Simulation summary

r2SCAN+DMFT at 600 K run on Ca6NbO8 (space group No. 225) finished: percentage of magnetic-ion-derived states at the poorer edge of the DMFT gap Eg, reported as 0 if Eg is zero or set by a wide band = 76 %, DMFT quasiparticle weight Z = 0.00
r2SCAN+DMFT at 600 K with a fixed double counting run on FePt5 (space group No. 65), double counting: fixed, bands: r2scan, kelvin: 600 finished: percentage of magnetic-ion-derived states at the poorer edge of the DMFT gap Eg, reported as 0 if Eg is zero or set by a wide band = 0.00 %
r2SCAN+DMFT at 600 K with a fixed double counting run on Na2Ti5Se8 (space group No. 8), double counting: fixed, bands: r2scan, kelvin: 600 finished: percentage of magnetic-ion-derived states at the poorer edge of the DMFT gap Eg, reported as 0 if Eg is zero or set by a wide band = 0.00 %
PBEsol+DMFT at 600 K run on RuOs2O6 (space group No. 136), double counting: following, bands: pbesol, kelvin: 600 finished: percentage of magnetic-ion-derived states at the poorer edge of the DMFT gap Eg, reported as 0 if Eg is zero or set by a wide band = 0.00 %
PBEsol+DMFT at 600 K run on Ba4Ir2O9 (space group P-3m1) finished: percentage of magnetic-ion-derived states at the poorer edge of the DMFT gap Eg, reported as 0 if Eg is zero or set by a wide band = 0.00 %
PBEsol+DMFT at 600 K with a fixed double counting run on Sc4FePd3Sb4 (space group No. 215), double counting: fixed, bands: pbesol, kelvin: 600 finished: percentage of magnetic-ion-derived states at the poorer edge of the DMFT gap Eg, reported as 0 if Eg is zero or set by a wide band = 0.00 %
PBEsol+DMFT at 600 K with a fixed double counting run on TiTa3S6 (space group No. 182), double counting: fixed, bands: pbesol, kelvin: 600 finished: percentage of magnetic-ion-derived states at the poorer edge of the DMFT gap Eg, reported as 0 if Eg is zero or set by a wide band = 0.00 %
r2SCAN+DMFT at 600 K with a fixed double counting run on Li23PdTe12 (space group No. 115), double counting: fixed, bands: r2scan, kelvin: 600 finished: percentage of magnetic-ion-derived states at the poorer edge of the DMFT gap Eg, reported as 0 if Eg is zero or set by a wide band = 0.00 %